CuBi3O6 [P2/m, No. 10] was studied in PBEsol, where its cell volume V equals 143.5 Å³ and its number of atoms in the cell equals 10.
Pt2SOTe2 [Cm] was studied in optPBE-vdW, where its cell volume V (12 atoms) equals 234.7 Å³.
Within r²SCAN+rVV10, MoPt3P5 [Pca21, No. 29] is found to have a cell volume V (72 atoms) of 1124 Å³.
Sc4As2PSe [P4/mmm, No. 123] was studied in LDA, where its cell volume V equals 150.4 Å³ and its number of formula units Z equals 1.
CsCa2Au2 [I4/mmm, No. 139] was studied in PBE, where its cell volume V equals 338.2 Å³, its number of formula units Z equals 2 and its volume per atom equals 33.82 Å³.
Sc6Zn6Sn2Si [C2/m, No. 12] was studied in PET-OMat-S (machine-learned potential), where its cell volume V (30 atoms) equals 564.0 Å³ and its volume per atom equals 18.80 Å³.
BaThCuZnSi2 [P21/m, No. 11] was studied in r2SCAN, where its cell volume V equals 278.5 Å³ and its number of atoms in the cell equals 12.
Within r2SCAN, Ag3VO4 [P-43n, No. 218] is found to have a cell volume V of 227.0 Å³ and a number of atoms in the cell of 16.
Within optB86b-vdW, PtSe [R-3m] is found to have a cell volume V (hexagonal axes) of 237.9 Å³ and a number of atoms in the cell of 12.
Within PBEsol, Co2BiSbO6 [R-3, No. 148] is found to have a cell volume V (hexagonal axes) of 391.0 Å³ and a number of formula units Z of 3.
Within MACE-MPA-0 (machine-learned potential), Hg3Mn3Se4Te2 [P3m1] (remark: not the ground state) is found to have a cell volume V of 370.4 Å³, a number of atoms in the cell of 12 and a volume per atom of 30.87 Å³.
Within SevenNet-0 (machine-learned potential), Ba3Si2GeO9 [R-3m, No. 166] is found to have a cell volume V (hexagonal axes) of 568.6 Å³ and a number of atoms in the cell of 45.